Computed values

Within DFT-r2SCAN, Cu2STe2Zr (C2/m, #12) is found to have a calculated least direct gap with spin-orbit coupling of 0.52 eV. AgCs3O8Te2 (P-3m1, #164) was studied in DFT-r2SCAN, where its calculated least direct gap with spin-orbit coupling equals 2.09 eV. Within DFT-r2SCAN, BaHfS3 (P4/mbm, #127) is found to have a calculated least direct gap with spin-orbit coupling of 1.24 eV. B2Cs2O7Sb2 (P-3m1, #164) was studied in DFT-r2SCAN, where its calculated least direct gap with spin-orbit coupling equals 3.69 eV. Within r2SCAN+rVV10, BeCl5CsPb (C2/c, #15) is found to have a calculated least direct gap with spin-orbit coupling of 3.30 eV. Y2BiPaO8 (P2/m) was studied in DFT-r2SCAN, where its calculated least direct gap with spin-orbit coupling equals 1.24 eV.